Formula, Space group, Theory, Result
monoclinic Mn₃NaO₄, "C2/m, no. 12", r²SCAN, cell volume (Z = 2) 173.6 Å³; volume per atom 10.85 Å³
orthorhombic Co₂FeMn, "Cmm2, no. 35", MEAM (force field), cell volume (Z = 4) 183.3 Å³
cubic germanium telluride, -, rVV10, cell volume (Z = 4) 226.0 Å³
rhombohedral AlRh₃Pu₂, "R3̄m, no. 166", r²SCAN, volume of the conventional unit cell (hexagonal axes) 319.0 Å³; number of formula units Z 3
orthorhombic sodium ditungstate, "Pnma, no. 62", r²SCAN, cell volume V (44 atoms) 557.0 Å³
MgHgSn2P4, I-4, HISS+SOC, volume of the conventional unit cell 393.7 Å³; number of formula units Z 2
HfZrN2, C2/m, SevenNet-l3i5 (machine-learned potential), unit cell volume 191.6 Å³; number of formula units Z 4
hexagonal Pt₂AsTe, "P6̄m2, no. 187", MACE-MPA-0 (machine-learned potential), cell volume (Z = 1) 81.67 Å³